crystal & symmetry & case & method & remark & result \\
\hline
Mg2VN3 (magnesium vanadium nitride) & Cmc2_1 & antisite vanadium on the Mg sublattice & DD-RSH-CAM & - & (+3/+2) defect level above the top of the valence band 0.42 eV; (+3/+2) defect level below the bottom of the conduction band 3.33 eV; (+2/+1) defect level above the top of the valence band 1.50 eV; (+2/+1) defect level below the bottom of the conduction band 2.25 eV; (+1/0) defect level above the top of the valence band 2.59 eV; (+1/0) defect level below the bottom of the conduction band 1.16 eV \\
Y-Pt-Ag-In compound Y3PtAg2In3 & P-62m & - & r²SCAN & - & bare plasma frequency ωpl 3.53 eV; Fermi-surface rms average of vF 4.60 ×10⁵ m/s; product of resistivity and mean free path 18.9 ×10⁻¹⁶ Ω m²; minimum unscreened plasma frequency 2.47 eV; largest principal value of ωp 5.02 eV; ρλ product along the best axis 9.29 ×10⁻¹⁶ Ω m² \\
ZnCr2(SeO3)4 & Pc & - & r2SCAN+U & - & ⟨q_Bader⟩(Zn) 1.41 e; ⟨q_Bader⟩(Cr) 1.94 e; ⟨q_Bader⟩(Se) 2.12 e; ⟨q_Bader⟩(O) -1.15 e \\
Co2HfGe (cobalt hafnium germanide) & Fm-3m & (111)-oriented surface & r²SCAN & - & E_surf 2.4 J m-2 \\
SrIn2P2 (10-12) (P6_3/mmc)/KMgF3 (100) (Pm-3m) junction & - & - & r2SCAN+rVV10 & - & work of separation (WoS) 0.674 J m-2; shortest film–substrate distance 2.50 angstrom; interfacial dipole energy 2.15 eV \\
Ca2Mg2CuP3 (calcium magnesium copper phosphide) & P6_3/mmc & - & r²SCAN & - & square root of the c-axis mean-square displacement (MSD) of Ca at 298 K 0.088 angstrom; u_rms of Ca perpendicular to c at 298 K 0.092 angstrom; square root of the c-axis mean-square displacement (MSD) of Mg at 298 K 0.091 angstrom; u_rms of Mg perpendicular to c at 298 K 0.088 angstrom; square root of the c-axis mean-square displacement (MSD) of Cu at 298 K 0.103 angstrom; u_rms of Cu perpendicular to c at 298 K 0.092 angstrom \\
TiRh4Zn2Ge (titanium rhodium zinc germanide) & P4/mmm & under biaxial strain of +2% in the (001) plane & HSE & - & volume 14 Å³/atom \\
SmHf2N3 (samarium hafnium nitride) & P-3m1 & - & r²SCAN & - & bulk modulus K 227 GPa \\
Mn-Fe-Be compound Mn2FeBe & Imm2 & (001)-oriented surface & r²SCAN & - & E_surf 2.0 J m-2 \\
CsH5P2O8 & P-1 & neutral O monovacancy (site 8 of 8), supercell of 32 atoms & GW (G₀W₀@PBE) & - & theoretical largest Eg near the Fermi energy 8.601 eV; theoretical E_LUMO − E_HOMO 8.601 eV \\
HgInBF4 & C2/m & - & r2SCAN+rVV10 & - & volume 16 Å³/atom \\
Sc2O2(SeO3) & P2_1/c & - & r²SCAN & - & first-neighbor distance r(Se–O) 1.67 angstrom; first-neighbor distance r(Sc–O) 2.01 angstrom \\
hcp aluminum & - & - & r²SCAN & - & E_f 0.0 eV per atom \\
Ag (111)/GaPO4 (01−12) interface & - & - & r2SCAN+rVV10 & this method failed a lab check: a work of adhesion's change between two substrates & interfacial cleavage energy 0.71 J m-2; W_adh (upper limit 2 × metal surface energy) 0.71 J m-2; Young's contact angle 115 deg \\
BiTa7O19 & P-6c2 & Ni on Ta's site, site 2c at 1/3 2/3 0 & r2SCAN with HSE06 band edges & further charges may be stable & unpaired electron number in the q = +2 state 1; unpaired electron number in the q = -1 state 0.00; unpaired electron number in the q = -2 state 1; unpaired electron number in the q = -3 state 2 \\
amorphous Hf0.6Al0.4O1.8 on monolayer MoTe2 & - & - & dielectric-dependent PBE0 & a learned potential made the glass; this method failed its lab check & theoretical gate dielectric bandgap 6.584 eV \\